Computed values

Formula, Space group, Theory, Result
ordered Mg0.25Zn0.75S, "Pmn21, orthorhombic", DFT (PBEsol), conventional cell volume 320.3 Å³; number of atoms in the cell 16
NiMn3S6, P-31c, DFT (r2SCAN), conventional cell volume (20 atoms) 341.4 Å³
Pb4SnTe5, "I4/mmm, tetragonal", r²SCAN+rVV10, conventional cell volume (Z = 2) 674.8 Å³; volume per atom 33.74 Å³
CdInPS, "Pmn21, orthorhombic", hybrid DFT (HSE06), conventional cell volume (8 atoms) 204.9 Å³
SrMgCdN2, "I4mm, tetragonal", SCAN+rVV10, conventional cell volume 172.2 Å³; number of formula units Z 2
CsSmCdTe3, "Cmcm, orthorhombic", r²SCAN+rVV10, conventional cell volume 908.6 Å³; number of formula units Z 4; volume per atom 37.86 Å³
RbLiSeO4, F-43m, MACE-MPA-0+D3(BJ) (machine-learned potential), conventional cell volume 532.8 Å³; number of formula units Z 4; volume per atom 19.03 Å³
CrPd6Au2, C2/m, DFT (r2SCAN), conventional cell volume 278.7 Å³; number of formula units Z 2
MnO (manganous oxide), "P21/c, monoclinic", r²SCAN+U, conventional cell volume 111.4 Å³; number of atoms in the cell 8
AgGaZr2O6, "P4/mmm, tetragonal", MACE-MPA-0 (machine-learned potential), conventional cell volume (10 atoms) 143.4 Å³
BSe2 (boron diselenide), "P21/c, monoclinic", HSE06+D3, conventional cell volume (24 atoms) 545.5 Å³; volume per atom 22.73 Å³
Sn5Ta3O12F, P63/m, DFT (r2SCAN), conventional cell volume 727.4 Å³; number of atoms in the cell 42
CdCuZn2O4, "P2/m, monoclinic", DFT (PBEsol), conventional cell volume (8 atoms) 85.13 Å³
BeMgGe2As4, "I-42m, tetragonal", optPBE-vdW, conventional cell volume (16 atoms) 369.4 Å³; volume per atom 23.09 Å³
CsIn(CO3)2, "R-3c, rhombohedral", DFT (r2SCAN), "conventional cell volume (hexagonal axes, Z = 6) 910.2 Å³; volume per atom 15.17 Å³"
YPt2Ga2, P4/nmm, DFT (r2SCAN), conventional cell volume (Z = 2) 182.5 Å³
Ag2O3 (silver sesquioxide), "Fdd2, orthorhombic", hybrid DFT (HSE06), conventional cell volume (40 atoms) 507.7 Å³
Sn2GeSi, "I-42d, tetragonal", hybrid DFT (HSE06), conventional cell volume 446.4 Å³; number of formula units Z 4; volume per atom 27.90 Å³
MnCoNi2, "P4/mmm, tetragonal", DFT (PBEsol), conventional cell volume (4 atoms) 42.27 Å³; volume per atom 10.57 Å³
Cu2S (dicopper sulfide), "P43212, tetragonal", DFT (r2SCAN), conventional cell volume (12 atoms) 174.7 Å³
CuScP2Se6, P31c, DFT (r2SCAN), conventional cell volume (20 atoms) 505.8 Å³; volume per atom 25.29 Å³
ScTaSb2Cl2, "P2/m, monoclinic", PBE+D3(BJ), conventional cell volume 137.8 Å³; number of formula units Z 1
Ta44VB90, "C2/m, monoclinic", DFT (r2SCAN), conventional cell volume 2454 Å³; number of atoms in the cell 270; volume per atom 9.090 Å³
Na4Y3InO8, "C2, monoclinic", DFT (r2SCAN), conventional cell volume (32 atoms) 422.7 Å³